DFT results

- (1110) tetragonal Be₄CdTe₅ surface [I4̄m2]: HSE06, as a correction to r2SCAN+rVV10 surface ionisation energy by HSE06 5.32 eV, surface electron affinity by HSE06 2.99 eV
- (112̄0) trigonal As₂CaMg₂ surface [P3̄m1]: HSE06, as a correction to r2SCAN+rVV10 surface ionisation energy by HSE06 4.55 eV, surface electron affinity by HSE06 2.74 eV
- (101) tetragonal Br₄F₂Rb₂Ti surface [I4/mmm]: HSE06, as a correction to r2SCAN+rVV10 (remark: the crystal distorts in a learned potential) surface ionisation energy by HSE06 6.94 eV, surface electron affinity by HSE06 at the most stable face 4.23 eV